When InGa3N4 (space group Cm) is calculated with r²SCAN, the m*_DOS (electrons) is 0.14 m₀, the NC (300 K) is 1.4e+18 cm^-3, the energy separation to the next conduction band is 2.59 eV, the hole effective mass mh* is 1.0 m₀, the density-of-states mass md* for holes is 1.4 m₀ and the valence-band effective DOS at 300 K is 4.1e+19 cm^-3.
When AuGeAs2 (space group I-42d) is calculated with r²SCAN, the average Bader volume of Au is 26.5 Å^3, the average Bader volume of Ge is 20.2 Å^3 and the average Bader volume of As is 24.1 Å^3.
When Li1 O14 P4 Ru2 (space group P1̄) is calculated with r²SCAN, the density of states at the Fermi energy is 0.17 per eV per atom.
When the (010) facet of Bi1 O8 Sb1 Sc2 (space group Cmmm) (slab thickness = 6.9 Å) is calculated with HISS (remark: doubtful: it includes the strain energy of another functional's geometry), the surface energy is 0.66 J/m².
We ran r2SCAN+rVV10 on Cs₂CuMnS₄ (cesium copper manganese sulfide) (space group Fddd) and found that its saturation magnetisation μ_0M_s is 0.10 T.
We ran DFT-LDA on Bi substituting for Si in Sn3Si3N8 (space group P-6) (1 in 6) (remark: doubtful) and found that its total spin magnetic moment of the cell is 0.311 Bohr magnetons and its largest local spin magnetic moment μ_spin is 0.040 Bohr magnetons.
When tricalcium uranate (space group R3̄) is calculated with r²SCAN, the crystal elongation from the Wulff construction is 1, the flatness of the Wulff construction is 1.06, the percentage of total facet area from the dominant form in the equilibrium morphology is 41 %, the area-weighted mean surface energy from the Wulff construction is 1.04 J/m², the E_form (5 nm NP) is -3.296 eV/atom and the sphericity of the Wulff shape is 0.945.
When a Cs₂HgO₂(001)/SrTiO₃(100) junction is calculated with r2SCAN+rVV10 with HSE06 band edges, the valence-band edge of Cs₂HgO₂ above that of SrTiO₃ is 2.45 eV and the conduction-band edge of Cs₂HgO₂ above that of SrTiO₃ is 2.53 eV.
We ran r2SCAN+U shifted to the HSE06 gap on Cu2 Ge1 Ni1 O4 (space group P2/m) and found that its calculated onset–gap separation (E_onset − E_gap) is 0.98 eV, its direct absorption onset at α = 10 μm⁻¹ is 3.78 eV, its direct optical absorption coefficient α at λ = 589 nm is 0.00 per μm and its ideal PCE at 0.5 μm absorber thickness (direct transitions only) is 3.0 %.
When intermetallic Mg₂Pd₂Sn (space group P4/mbm) is calculated with r²SCAN, the hyperbolic bandwidth is 0.00 eV and the absorptive part ε2 of the interband dielectric function averaged from 800 to 2500 nm is 51.
When intermetallic ScMnIn₅ (space group P4/mmm) is calculated with r²SCAN, the formation enthalpy is -0.24 eV/atom.
When the (110) facet of Hf₅FeSb₂ (hafnium iron antimonide) (space group I4/mcm) is calculated with r²SCAN, the surface energy is 1.35 J/m².
When SnPtS₄ (tin platinum sulfide) (space group P4̄m2) (+3% uniaxial strain parallel to [001]) is calculated with MACE-MPA-0 (machine-learned potential), the atomic volume is 22.7 A^3/atom.
We ran r²SCAN on intermetallic Zr₄PdAg (space group P4/mmm) and found that its elastic constant C11 is 190 GPa, its elastic constant C12 is 64.6 GPa, its elastic constant C13 is 104 GPa, its elastic constant C33 is 136 GPa, its elastic constant C44 is 67.0 GPa and its elastic constant C66 is 39.9 GPa.
When arsenic-site molybdenum in As1 Cd2 Na3 O6 (space group C2/m) (in the growth environment that most promotes this defect) is calculated with r2SCAN with HSE06 band edges (remark: further charges may be stable), the midgap formation energy is -0.68 eV.
We ran r²SCAN on SrCuScS₃ (strontium copper scandium sulfide) (space group Cmcm) (at 300 kelvin) and found that its median mean free path (MFP) of heat-conducting phonons is 14 nm, its thermal-conductivity-weighted median phonon group velocity is 2.8 km s⁻¹ and its thermal-conductivity-weighted median phonon lifetime is 6.0 ps.